First-principles data

formula & symmetry & method & result \\
\hline
orthorhombic Cr$_{2}$B & - & HSE06 hybrid DFT & cell volume (48 atoms) 434.4 Å³; volume per atom 9.051 Å³ \\
HfRu$_{3}$C & Pm-3m & WC & cell volume 66.29 Å³; number of atoms in the cell 5 \\